DFT results

- B3 Cd2 Ir4 in Amm2: r2SCAN+rVV10 cell volume 237.1 Å³, number of formula units Z 2
- LuNbO3 in P-1: r²SCAN cell volume (Z = 4) 246.6 Å³, volume per atom 12.33 Å³
- HfTiO$_4$ (hafnium titanate) in P$\bar{4}$2$_1$m: PET-OMat-S (machine-learned potential) cell volume 140.3 Å³, number of atoms in the cell 12
- Ag3 Al1 Ba2 Sn4 in P$\bar{4}$m2: r²SCAN cell volume (Z = 1) 266.7 Å³